{"compound": "La2IrS5", "space_group": "Pbam", "method": "DFT (r2SCAN)", "average Bader charge of La [e]": 1.90, "average Bader charge of Ir [e]": 0.65, "average Bader charge of S [e]": -0.89}
{"compound": "monoclinic CrGd2MnO6", "space_group": "P21/c, #14", "method": "r²SCAN+U", "average Bader charge of Gd [e]": 2.16, "average Bader charge of Mn [e]": 1.82, "average Bader charge of Cr [e]": 1.84, "average Bader charge of O [e]": -1.33}
{"compound": "monoclinic BiCeO6Sr2", "space_group": "P21/c, #14", "method": "DFT (r2SCAN)", "average Bader charge of Sr [e]": 1.62, "average Bader charge of Ce [e]": 2.30, "average Bader charge of Bi [e]": 2.17, "average Bader charge of O [e]": -1.29}
{"compound": "orthorhombic C", "space_group": "Fmmm, #69", "method": "r²SCAN+rVV10", "average Bader charge of C [e]": 0.00}
{"compound": "orthorhombic CuPtTi", "space_group": "Cmcm, #63", "method": "DFT (r2SCAN)", "average Bader charge of Ti [e]": 1.54, "average Bader charge of Pt [e]": -1.35, "average Bader charge of Cu [e]": -0.19}
{"compound": "hexagonal Dy5Sb3", "space_group": "P63/mcm, #193", "method": "r²SCAN+rVV10", "average Bader charge of Dy [e]": 1.15, "average Bader charge of Sb [e]": -1.91}
{"compound": "orthorhombic Ca2Cu3", "space_group": "Immm, #71", "method": "DFT (r2SCAN)", "average Bader charge of Ca [e]": 1.29, "average Bader charge of Cu [e]": -0.86}
{"compound": "monoclinic NbO4V", "space_group": "P2/c, #13", "method": "r²SCAN+U", "average Bader charge of Nb [e]": 2.87, "average Bader charge of V [e]": 2.01, "average Bader charge of O [e]": -1.22}
{"compound": "hexagonal Au2YZn3", "space_group": "P6/mmm, #191", "method": "DFT (r2SCAN)", "average Bader charge of Y [e]": 1.77, "average Bader charge of Au [e]": -1.02, "average Bader charge of Zn [e]": 0.09}
{"compound": "PdAgZn2", "space_group": "Fm-3m", "method": "DFT (r2SCAN)", "average Bader charge of Pd [e]": -0.59, "average Bader charge of Ag [e]": -0.22, "average Bader charge of Zn [e]": 0.40}
{"compound": "spinel CdLu2Se4", "method": "r²SCAN+rVV10", "average Bader charge of Lu [e]": 1.93, "average Bader charge of Cd [e]": 0.89, "average Bader charge of Se [e]": -1.19}
{"compound": "Sc4AgIn", "space_group": "C2/m", "method": "DFT (r2SCAN)", "average Bader charge of Sc [e]": 0.99, "average Bader charge of Ag [e]": -1.93, "average Bader charge of In [e]": -1.83}
{"compound": "rhombohedral CeO12Rb2Te3", "space_group": "R-3m, #166", "method": "DFT (r2SCAN)", "average Bader charge of Rb [e]": 0.92, "average Bader charge of Ce [e]": 2.46, "average Bader charge of Te [e]": 3.50, "average Bader charge of O [e]": -1.23}
{"compound": "orthorhombic Ni2Rh", "space_group": "Immm, #71", "method": "DFT (r2SCAN)", "average Bader charge of Ni [e]": 0.13, "average Bader charge of Rh [e]": -0.25}
{"compound": "monoclinic CoF6LiSr", "space_group": "P21/c, #14", "method": "r²SCAN+U", "average Bader charge of Li [e]": 0.92, "average Bader charge of Sr [e]": 1.75, "average Bader charge of Co [e]": 1.99, "average Bader charge of F [e]": -0.78}
{"compound": "Ba3Mn3N5", "space_group": "P-1", "method": "DFT (r2SCAN)", "average Bader charge of Ba [e]": 1.34, "average Bader charge of Mn [e]": 1.17, "average Bader charge of N [e]": -1.51}
{"compound": "monoclinic PtZn3Zr", "space_group": "P21/m, #11", "method": "DFT (r2SCAN)", "average Bader charge of Zr [e]": 1.58, "average Bader charge of Pt [e]": -1.16, "average Bader charge of Zn [e]": -0.14}
{"compound": "CaLa2ScBi4", "space_group": "P2/m", "method": "r²SCAN+rVV10", "average Bader charge of Ca [e]": 1.37, "average Bader charge of La [e]": 1.53, "average Bader charge of Sc [e]": 1.56, "average Bader charge of Bi [e]": -1.50}
{"compound": "cubic Fr2I6KSc", "space_group": "Fm-3m, #225", "method": "r²SCAN+rVV10", "average Bader charge of Fr [e]": 0.87, "average Bader charge of K [e]": 0.80, "average Bader charge of Sc [e]": 1.82, "average Bader charge of I [e]": -0.73}
{"compound": "trigonal Be2H8K3Na", "space_group": "P-3m1, #164", "method": "DFT (r2SCAN)", "average Bader charge of K [e]": 0.82, "average Bader charge of Na [e]": 0.83, "average Bader charge of Be [e]": 1.62, "average Bader charge of H [e]": -0.82}
{"compound": "orthorhombic CdNaO4V", "space_group": "Cmcm, #63", "method": "DFT (r2SCAN)", "average Bader charge of Na [e]": 0.89, "average Bader charge of Cd [e]": 1.40, "average Bader charge of V [e]": 2.24, "average Bader charge of O [e]": -1.13}
{"compound": "orthorhombic CMo2", "space_group": "Pbcn, #60", "method": "DFT (r2SCAN)", "average Bader charge of Mo [e]": 0.79, "average Bader charge of C [e]": -1.58}
{"compound": "orthorhombic Fe4Ge4Hf2Sc", "space_group": "Immm, #71", "method": "DFT (r2SCAN)", "average Bader charge of Sc [e]": 1.59, "average Bader charge of Hf [e]": 1.54, "average Bader charge of Fe [e]": -0.12, "average Bader charge of Ge [e]": -1.05}
{"compound": "EuTaO4", "space_group": "C2/c", "method": "DFT (r2SCAN)", "average Bader charge of Eu [e]": 2.18, "average Bader charge of Ta [e]": 2.94, "average Bader charge of O [e]": -1.28}
{"compound": "monoclinic CdCl2O2PbSr", "space_group": "Cm, #8", "method": "DFT (r2SCAN)", "average Bader charge of Sr [e]": 1.63, "average Bader charge of Pb [e]": 1.30, "average Bader charge of Cd [e]": 1.20, "average Bader charge of O [e]": -1.28, "average Bader charge of Cl [e]": -0.79}
{"compound": "orthorhombic CsCuF6Sc", "space_group": "Imma, #74", "method": "r²SCAN+U", "average Bader charge of Cs [e]": 0.95, "average Bader charge of Cu [e]": 1.48, "average Bader charge of Sc [e]": 2.24, "average Bader charge of F [e]": -0.78}
{"compound": "tetragonal HfPd9Zr2", "space_group": "P4/mmm, #123", "method": "DFT (r2SCAN)", "average Bader charge of Hf [e]": 1.85, "average Bader charge of Zr [e]": 1.81, "average Bader charge of Pd [e]": -0.61}
{"compound": "tetragonal MnNbTa4", "space_group": "P4/mmm, #123", "method": "DFT (r2SCAN)", "average Bader charge of Ta [e]": 0.15, "average Bader charge of Nb [e]": 0.06, "average Bader charge of Mn [e]": -0.67}
{"compound": "monoclinic Cu2SeSnTe3Zn", "space_group": "Cm, #8", "method": "r²SCAN+rVV10", "average Bader charge of Cu [e]": 0.26, "average Bader charge of Zn [e]": 0.62, "average Bader charge of Sn [e]": 0.87, "average Bader charge of Te [e]": -0.44, "average Bader charge of Se [e]": -0.71}
{"compound": "tetragonal AuIr2Ta2", "space_group": "P4/mbm, #127", "method": "DFT (r2SCAN)", "average Bader charge of Ta [e]": 1.58, "average Bader charge of Ir [e]": -1.33, "average Bader charge of Au [e]": -0.49}
{"compound": "orthorhombic AlO4Ta", "space_group": "Cmmm, #65", "method": "DFT (r2SCAN)", "average Bader charge of Al [e]": 2.60, "average Bader charge of Ta [e]": 3.05, "average Bader charge of O [e]": -1.41}
{"compound": "monoclinic HO2Yb", "space_group": "P21/m, #11", "method": "DFT (r2SCAN)", "average Bader charge of Yb [e]": 2.16, "average Bader charge of O [e]": -1.36, "average Bader charge of H [e]": 0.56}